Ti3Cu4 (space group I4/mmm) / r2SCAN / magnetic moment 0.07 μB/atom
Ni5Al6 (space group Immm) / r2SCAN / real relative permittivity (n² − k²) at 633 nm -1.5 / Im(ε) at 633 nm 8.2
cubic perovskite SrGeO3, neutral V_O center / r2SCAN / vacancy-induced change in total magnetic moment 0.00 Bohr magnetons
RhSF (space group P3m1), Ni_Rh center / r2SCAN+rVV10 with HSE06 band edges (remark: further charges may be stable) / full width at half maximum of the emission band at 300 K for hole capture at charge -1 0.29 eV
Ba4CaSb3O12 (space group Im-3m), antimony-121 Mössbauer spectra / r2SCAN / antimony isomer shift referenced to InSb 3.73 mm/s / Sb quadrupole coupling constant 10.88 mm/s / zz component of the Sb electric-field-gradient tensor in its principal axis system -24.8 ×10²¹ V/m² / ηQ(Sb) 0.00
LaY4P5 (space group Immm) / r2SCAN / resistivity × MFP, worst axis 153 ×10⁻¹⁶ Ω m²
V5SiC2 (space group I4/mcm), neutral Vac_C center, C-rich / r2SCAN / ΔEf 1.72 eV
W4Mn(100) (space group I4/m), 10.3 Å thick film / HISS / WF 4.09 eV
La2MgRhO6 (space group P-1) / r2SCAN / average QTAIM atomic volume of La 17.6 Å3 / average QTAIM atomic volume of Mg 4.3 Å3 / average QTAIM atomic volume of Rh 10.3 Å3 / average QTAIM atomic volume of O 12.0 Å3
CuInSiTe4 (space group I-4) / r2SCAN+rVV10 / rms thermal displacement of Cu atoms parallel to c at 298 K 0.130 angstrom / root-mean-square displacement of copper perpendicular to the c axis at 298 K 0.136 angstrom / rms thermal displacement of In atoms parallel to c at 298 K 0.125 angstrom / root-mean-square displacement of indium perpendicular to the c axis at 298 K 0.117 angstrom / rms thermal displacement of Si atoms parallel to c at 298 K 0.103 angstrom / root-mean-square displacement of silicon perpendicular to the c axis at 298 K 0.118 angstrom
SrCr2F6 (space group C2/m) / r2SCAN+U and HSE06 / high-frequency dielectric constant ε∞ 2.16 / ionic contribution to the dielectric constant 4.37 / index of refraction 1.47 / optical birefringence 0.038 / reflectance in the transparent region below the gap 0.036 / electronic polarizability 9.19 Å³ per formula unit
Ca11Pd4In9 (space group Cmmm) / r2SCAN / average QTAIM atomic volume of Ca 15.0 Å3 / average QTAIM atomic volume of Pd 28.8 Å3 / average QTAIM atomic volume of In 37.6 Å3
V(100) [Im-3m]/NbAs(001) [I4_1md] interface / r2SCAN+rVV10 / shortest interatomic distance across the interface 2.47 angstrom
Sr2FeNbO6 (space group P2_1/c) / r2SCAN+U / me* (DOS) 6.3 m_e / conduction band effective density of states Nc at 300 K 3.9e+20 cm⁻³ / E(next same-spin CB) − E(lowest CB) 0.00 eV / hole effective mass mp* 2.2 m_e / valence band DOS mass 2.6 m_e / effective density of states in the valence band at 300 K 1.1e+20 cm⁻³
CaY3Al8 (space group R3m) / r2SCAN / average DOS within approximately ±0.4 eV of the Fermi level 0.498 states/eV per atom
BaAgBiS3 (space group P2_1/m) / mTASK (remark: doubtful) / hole effective mass mh* harmonically averaged over directions 1.693 m_e
MgOs3B4 (space group Cmcm), electron transport / r2SCAN with spin–orbit coupling (remark: The undoped crystal's own electrons and holes change the coefficient by 10 μV/K or more up to 10²¹ per cm³ at 300 K, up to 10²¹ at 600 K and up to 10²¹ at 900 K, and the second set's often at heavier doping and lower temperature too. Those values, of which some even have their sign reversed, hang on the overlap, and on giving electrons and holes the same relaxation time. r2SCAN can close a real gap. HSE06 gives these bands no gap) / thermopower S with 1e+20 carriers/cm³ at 900 K 1 μV K⁻¹ / thermopower S with 1e+21 carriers/cm³ at 900 K 5 μV K⁻¹
Cs2NaMnClF5 (space group I4mm) / PBEsol / mean atomic volume 19.2 A^3/atom
non-crystalline Ge29Si18Se53 / r2SCAN+rVV10 (remark: a learned potential made the glass; this method failed its lab check; its conductivities tend to be low) / Allen-Feldman thermal conductivity at 100 K 0.149 W m⁻¹ K⁻¹ / Allen-Feldman thermal conductivity at 150 K 0.161 W m⁻¹ K⁻¹ / Allen-Feldman thermal conductivity at 200 K 0.166 W m⁻¹ K⁻¹ / Allen-Feldman thermal conductivity at 250 K 0.169 W m⁻¹ K⁻¹ / Allen-Feldman thermal conductivity at 400 K 0.173 W m⁻¹ K⁻¹ / Allen-Feldman thermal conductivity at 500 K 0.174 W m⁻¹ K⁻¹
UCo2P2 (space group P4/nmm) / r2SCAN / magnetic moment 0.00 μB/atom
Nb3WMo4 (space group P4/mmm), Ti substituting for W, 1 in 4 / r2SCAN / average DOS within approximately ±0.4 eV of the Fermi level 0.629 states/eV per atom
Rb2RuAs2 (space group Fd-3m) / r2SCAN / magnetic moment 0.34 μB/atom
BaSr2AlO4F (space group I4/mcm), La on Sr's site, in the growth that favours it most / r2SCAN with HSE06 band edges (remark: further charges may be stable) / defect formation energy E^f for a mid-gap Fermi level -0.52 eV
ordered Ga0.5Al0.5Sb (space group R3m), Ca_Ga center / a hydrogen-like model (on r2SCAN's band mass) (remark: a hydrogen-like estimate) / acceptor ionization energy 0.03 eV / deepest defect energy level (above the VBM or below the CBM, whichever is closer) 0.03 eV